First-principles data

With r²SCAN, we obtain for Ca2Rh5GaP2 (space group P4/mbm) a real dielectric function ε_1(633 nm) of 1.5 and an absorptive part ε_2 of the complex permittivity for 633 nm light of 18.
Calculations on TiGaGe (space group Cmcm) with r²SCAN+rVV10 yield a mass density of 6.73 g/cm^3, a ΔE vs. competing phases of 15 meV atom⁻¹, an E_coh per atom of 4.49 eV per atom and an electronic density of states at the Fermi level N(E_F) of 0.50 per eV per atom.
With r²SCAN, we obtain for Pb2YbSbO6 (space group C2/m) a ΔE_hull of 19 meV atom⁻¹, an E_coh per atom of 4.68 eV per atom, a mass density of 9.49 g/cm^3 and an energy of formation including the spin-orbit interaction of -1.894 eV per atom.
With r²SCAN with HSE06's shift, we obtain for amorphous As18Ge15Se67 (remark: a learned potential made the glass; this method failed a lab check: Tauc gap, between like materials) a calculated Tauc bandgap E_g of 1.769 eV.